Computed values

Al1 As1 B1 N1 in R3m, No. 160 | GGA-PBEsol | volume of the unit cell (hexagonal axes, Z = 3) 148.6 Å³
Ni3 Rh1 in Pmmn, No. 59 | MACE-MPA-0 (machine-learned potential) | unit cell volume 94.86 Å³ | number of formula units Z 2
Bi2 Ge2 O7 in C2/m, No. 12 | r²SCAN+D3(BJ) | cell volume (22 atoms) 318.0 Å³
C1 Mg1 Sc2 in P3m1, No. 156 | GGA-PBEsol | cell volume 226.2 Å³ | number of formula units Z 3 | volume per atom 18.85 Å³
Al2 As2 Ga4 N1 P3 in Pm, No. 6 | GFN1-xTB (tight binding) | volume of the unit cell (Z = 1) 248.1 Å³
Bi1 O8 Sb1 V2 in P2, No. 3 | GGA-PBEsol | unit cell volume (Z = 1) 188.0 Å³ | volume per atom 15.66 Å³
C15 LuAl2 | LDA | unit cell volume 437.3 Å³ | number of formula units Z 8
ScMn2 in Fd-3m | GGA-PBEsol | volume of the unit cell (Z = 8) 321.3 Å³
Al1 Ga1 In1 Sb3 in Imm2, No. 44 | GGA-PBEsol | cell volume V (Z = 2) 369.1 Å³
Ba4Sr2AlGaO2 in I4/mmm | vdW-DF3-opt1 | cell volume V 593.7 Å³ | number of formula units Z 2
In2 Sn1 in Fm-3m, No. 225 | vdW-DF-cx | unit cell volume (Z = 4) 371.1 Å³
Ag1 Lu1 P2 Zn1 in P3m1, No. 156 | GGA-PBEsol | unit-cell volume 90.53 Å³ | number of formula units Z 1 | volume per atom 18.11 Å³
orthorhombic strontium bismuth niobium oxide | HSEsol | conventional cell volume 753.8 Å³ | number of atoms in the cell 56 | volume per atom 13.46 Å³
Ag1 Au2 W1 in P4/mmm, No. 123 | PET-MAD-S 1.6 (machine-learned potential) | volume of the conventional unit cell 67.84 Å³ | number of atoms in the cell 4
HfZrGe2O8 in Pm | GGA-PBEsol | volume of the unit cell 135.2 Å³ | number of formula units Z 1 | volume per atom 11.27 Å³
ordered Sn0.5Ge2.5Pb in Cmm2, No. 35 | HSE03 | unit cell volume (16 atoms) 461.4 Å³ | volume per atom 28.84 Å³